Cu3ScY2O6 (space group No. 12) by HSE06 hybrid DFT => energy of formation -2.5 eV per atom
CdZnHf10 (space group No. 139) by optB88-vdW (remark: doubtful: it includes the strain energy of another functional's geometry) => energy of formation 0.0 eV per atom
Bi3Ti7 (space group No. 12) by r2SCAN meta-GGA => energy of formation -0.1 eV per atom
EuSe2 (space group I4/mcm) by GGA-PBE => energy of formation -1.4 eV per atom
ZnRuBa2N (space group No. 123) by HSE06 hybrid DFT => energy of formation -0.3 eV per atom
Mn5Co6Ga (space group Cmmm) by r2SCAN meta-GGA => energy of formation -0.1 eV per atom
InPdMg5 (space group No. 123) by r2SCAN meta-GGA => energy of formation -0.3 eV per atom
Ba2Sr2Sb2O (space group I4/mmm) by r2SCAN+rVV10 => energy of formation -1.9 eV per atom
GaCuIrMg (space group No. 216) by HSE06 hybrid DFT => energy of formation -0.4 eV per atom
Sm2Mn3Sb4S12 (space group C2/m) by revPBE => energy of formation -0.7 eV per atom
DyAsTe (space group No. 62) by r2SCAN meta-GGA => energy of formation -1.4 eV per atom
β-Ca3N2 by MACE-MPA-0+D3(BJ) (machine-learned potential) => energy of formation -0.9 eV per atom [measured: Ca3N2 (Ia-3): formation enthalpy = -436.4 kJ/mol, or -0.9046 eV/atom (298 K)]
Mg2PSb3 (space group No. 36) by r2SCAN meta-GGA => energy of formation -0.1 eV per atom
Ga2Mg4Sr (space group No. 65) by r2SCAN meta-GGA => energy of formation -0.3 eV per atom
CuMo2Nb (space group No. 123) by MACE-MPA-0 (machine-learned potential) => energy of formation 0.1 eV per atom
NpSr2NaTe4 (space group No. 10) by r2SCAN+rVV10 => energy of formation -1.7 eV per atom
Ta4BiIn3O16 (space group No. 1) by r2SCAN+D3(BJ)-ATM (remark: doubtful: it includes the strain energy of another functional's geometry) => energy of formation -2.6 eV per atom
GdTl2NaF6 (space group No. 87) by r2SCAN meta-GGA => energy of formation -3.1 eV per atom
Ni12FeSb3 (space group No. 123) by r2SCAN meta-GGA => energy of formation -0.1 eV per atom
Zr5U4C9 (space group No. 139) by r2SCAN meta-GGA => energy of formation -0.7 eV per atom
RuCrTi2N4 (space group No. 187) by SevenNet-l3i5 (machine-learned potential) => energy of formation -0.7 eV per atom
KIn2F7 (space group Cmmm) by DFT-LDA (remark: doubtful: it includes the strain energy of another functional's geometry) => energy of formation -2.8 eV per atom
FeCo8Ir2 (space group C2/m) by r2SCAN meta-GGA => energy of formation 0.0 eV per atom
Cu2Ga5O2N (space group R-3m) by r2SCAN meta-GGA => energy of formation -0.6 eV per atom
HgBiAsSe (space group R3m) by r2SCAN+D3(BJ) (remark: doubtful: it includes the strain energy of another functional's geometry) => energy of formation 0.0 eV per atom
CoCuNi2 (space group P2/m) by HSE06 hybrid DFT (remark: doubtful: the cell isn't fully relaxed) => energy of formation 0.0 eV per atom
In2Al6As7P (space group P3m1) by PET-OMat-S (machine-learned potential) => energy of formation -0.4 eV per atom
NiCo2FeN (space group No. 123) by r2SCAN meta-GGA => energy of formation 0.0 eV per atom
NiCo3GeSi3 (space group No. 146) by mBEEF (remark: doubtful: it includes the strain energy of another functional's geometry) => energy of formation -0.4 eV per atom
SnGaPtCa (space group No. 12) by r2SCAN meta-GGA => energy of formation -0.8 eV per atom
RhSc2 (space group No. 227) by r2SCAN meta-GGA => energy of formation -0.7 eV per atom
AgLi3H4Se4 (space group No. 3) by HSE06 hybrid DFT => energy of formation -0.6 eV per atom